Simulation summary

formula; symmetry; functional; remark; result
RhZrTe4; #194; r²SCAN+rVV10; -; "unit cell volume 335.2 Å³; number of formula units Z 2"
Sr3CaNb2O9; #164; r²SCAN+rVV10; -; "unit cell volume 209.8 Å³; number of formula units Z 1; volume per atom 13.99 Å³"
YAsO4; #125; DFT (r2SCAN); -; "unit cell volume 139.3 Å³; number of formula units Z 2; volume per atom 11.61 Å³"
NH4AgAl2(NH3)F8; P1; DFT (r2SCAN); -; unit cell volume (20 atoms) 193.4 Å³
TaTiCo6; #107; rSCAN; -; "unit cell volume (16 atoms) 190.2 Å³; volume per atom 11.89 Å³"
Cs2MgPbSe4; #121; PET-OMAD-S (machine-learned potential); -; "unit cell volume 518.0 Å³; number of atoms in the cell 16"
Ti4In3; #176; DFT (r2SCAN); -; "unit cell volume 265.7 Å³; number of atoms in the cell 14"
CaPdAuP2; I-4m2; hybrid DFT (HSE06); -; "unit cell volume (10 atoms) 176.7 Å³; volume per atom 17.67 Å³"
Cs2RbAlF6; #225; SevenNet-l3i5 (machine-learned potential); -; unit cell volume (Z = 4) 779.0 Å³
AlIn2N2P; I-4m2; SevenNet-0 (machine-learned potential); doubtful: it relaxed to a cell whose proportions differ from the given one's by over 8%; "unit cell volume 201.9 Å³; number of formula units Z 2"
SnWS2Se2; P-6m2; rev-vdW-DF2; -; unit cell volume (6 atoms) 130.5 Å³
CsMnI3; P63/mmc; DFT (PBE); -; unit cell volume (Z = 2) 423.0 Å³